First-principles data

crystal & space group & method & remark & result \\
\hline
Zr6Sc2Si & Immm, No. 71 & MACE-MPA-0 (machine-learned potential) & - & unit cell volume (18 atoms) 390.6 Å³ \\
Hf2Fe2Zn & Immm & vdW-DF-cx & - & unit cell volume 151.6 Å³; number of formula units Z 2 \\
NbCdI4 & C2/m & vdW-DF-cx & - & unit cell volume (Z = 2) 394.8 Å³ \\
HfTiGe2 & R-3m & DFT-PBE & - & unit cell volume (hexagonal axes) 225.3 Å³; number of atoms in the cell 12; volume per atom 18.77 Å³ \\
WMoIr2Co4 & Amm2 & DFT-PBEsol & - & unit cell volume 197.5 Å³; number of formula units Z 2 \\
3C-carborundum & F-43m, No. 216 & Tersoff (force field) & - & unit cell volume (Z = 4) 78.38 Å³; volume per atom 9.798 Å³ \\
In3PAs2 & P3m1, No. 156 & DFT-PBEsol & - & unit cell volume (Z = 1) 162.7 Å³ \\
Be4Al7BO16 & P1, No. 1 & DFT (r2SCAN) & - & unit cell volume 222.0 Å³; number of atoms in the cell 28 \\
CaScSe2 & P4/mmm, No. 123 & optB88-vdW & - & unit cell volume (Z = 1) 92.31 Å³; volume per atom 23.08 Å³ \\
ordered Al2Hf0.5Zr0.5O5 & Amm2, No. 38 & MACE-MPA-0 (machine-learned potential) & - & unit cell volume 364.7 Å³; number of atoms in the cell 32 \\
Ag4GeO5 & I4, No. 79 & DFT (r2SCAN) & - & unit cell volume 259.4 Å³; number of formula units Z 2; volume per atom 12.97 Å³ \\
CaGa2Si2 & I4/mmm & DFT-PBE & - & unit cell volume (10 atoms) 200.6 Å³; volume per atom 20.06 Å³ \\
CaRu2S2O4 & C2, No. 5 & MACE-MPA-0 (machine-learned potential) & doubtful: it relaxed to a cell whose proportions differ from the given one's by over 8% & unit cell volume 272.4 Å³; number of formula units Z 2 \\
Pd3Ag5Au2 & P-1, No. 2 & DFT (r2SCAN) & - & unit cell volume 330.4 Å³; number of formula units Z 2 \\
CaAlSiO3N & Pnma, No. 62 & DFT (r2SCAN) & - & unit cell volume 257.6 Å³; number of atoms in the cell 28 \\
NaGdMnF6 & P3, No. 143 & DFT-PBE & - & unit cell volume 113.3 Å³; number of formula units Z 1 \\